Calculated properties

TiGeO₄ (Cmmm); r²SCAN; hole self-trapping energy: 0.057 eV; position of the hole polaron level relative to the valence band edge: 0.73 eV
BaLaMnO4 (Pnma); r²SCAN+U; nearest-neighbour bond length d(Mn–O): 1.87 Å; nearest-neighbour bond length d(La–O): 2.42 Å; nearest-neighbour bond length d(Ba–O): 2.70 Å
beta-trilithium tantalate; r²SCAN; zz component of the Ta electric-field-gradient tensor in its principal axis system: 6.70 ×10²¹ V/m²; η_Q(Ta): 0.52; Ta NQCC (absolute value): 513 MHz; highest zero-field quadrupole resonance frequency of the Ta nuclei: 107 MHz
Hf₃Zr₃MnSb₂ (P-62m); r²SCAN; N(E_F): 0.44 per eV per atom
Mo7Rh (P4/mmm); LAK; DOS within ~0.2 eV of E_F: 0.992 states/eV per atom
Ti₃AlC₄ (Pm-3m); r²SCAN (remark: metallic, and in good metals electrons carry most of the heat); Wiedemann–Franz electronic thermal conductivity at 300 K: 43 W m-1 K-1; Pugh ratio (K/G): 1.59; longitudinal elastic wave velocity (v_l): 10.0 km/s; sound velocity v_T (shear mode): 5.86 km/s; average speed of sound: 6.50 km/s; Debye temperature: 896 K; amorphous limit of the lattice thermal conductivity: 2.6 W m-1 K-1
Ba₂MgPt₂In₃ (Cm); r²SCAN; N(E_F) including spin-orbit coupling: 0.43 per eV per atom
Mn₂FeSi(100) slab (F-43m), terminated by MnSi over MnFe; r²SCAN; workfunction: 3.80 eV
Sc₃V₃Ru₁₀B₄ (Amm2); r²SCAN; N(E_F): 0.64 per eV per atom
Pd₇CuAs₂ (I4/mmm), Pb incorporated on the As sublattice, 1 in 6; r²SCAN; ΔE_sub: 0.94 eV
a-SiO₂/a-HfO₂ interface with Dy–Bi oxide interlayer (cation ratio 75:25); r²SCAN (remark: a learned potential made the glass); threshold voltage shift: -0.392 V; added thickness: 2.65 Å; formation energy E_f per cation (crystalline oxide reference): -0.156 eV
Pb₄CdTe₅ (I4/m); TASK; directionally averaged hole effective mass (harmonic mean): 0.227 m0
ZnGa₂SiN₄ (I-42m); GGA-PBEsol; wavenumber of the lowest-lying optical phonon at the Brillouin zone centre (negative if imaginary): 181.1 cm⁻¹; direction-averaged optical dielectric constant: 5.558; directionally averaged long-wavelength refractive index: 2.357; double refraction (n_e − n_o): -0.012
Zn8TeSe7 (F-43m), (100) surface, ending in half a plane of Zn over TeSe3, from the bulk band edges; r²SCAN; conduction band minimum below the vacuum level: 3.80 eV
LaCoTeO₆ (P312); r²SCAN+SOC; SOC-induced valence-band spin splitting: 11 meV; k-linear spin-splitting coefficient of the valence band: 0.06 eV Å; magnitude of the conduction-band spin splitting: 9 meV
50.9Al₂O₃·21.6B₂O₃·27.6TiO₂ glass; r²SCAN+rVV10 (remark: a learned potential made the glass); mass density: 3.002 g/cc; Young's modulus: 119.533 GPa; ⟨CN_cation⟩: 4.380; average bond distance: 1.759 Å; formation energy: -3.047 eV/atom
Ag₄Zn₅ (I4/mmm); r²SCAN; plasma frequency ω_p: 8.90 eV; rms band velocity at the Fermi level: 13.9 ×10⁵ m/s; ρ_0 × λ: 8.80 ×10⁻¹⁶ Ω m²; lowest Drude plasma frequency: 8.89 eV; maximum plasma frequency: 8.91 eV; ρ × λ (best axis): 8.78 ×10⁻¹⁶ Ω m²
CrPaSi2O8 (I-4m2); HSE; calculated band gap: 3.02 eV
Zr₂Ni₂InBi (I-42d); r²SCAN; 4d orbital population per Zr atom (occupied states): 3.1; normalized first moment of the occupied Zr 4d projected density of states about the VBM: -1.87 eV; 3d orbital population per Ni atom (occupied states): 8.8; normalized first moment of the occupied Ni 3d projected density of states about the VBM: -1.92 eV; 5s orbital population per In atom (occupied states): 1.2; normalized first moment of the occupied In 5s projected density of states about the VBM: -5.81 eV
KGe₃As₃ (Pnma); r²SCAN+rVV10; volume per atom: 25.3 Å³ per atom
FeCo₂Pt₆Ni₃ (C2/m); r²SCAN; net spin moment: 1.06 μB per atom
Tl₂CuInF₆ (Fm-3m); r²SCAN; calculated minimum direct band gap: 0.99 eV; calculated band gap with SOC: 0.86 eV
BaYCuSe₃ (Cmcm); r²SCAN; ε_s: 14.8
Y2AuAg (Amm2); HSE; calculated band gap: 0.00 eV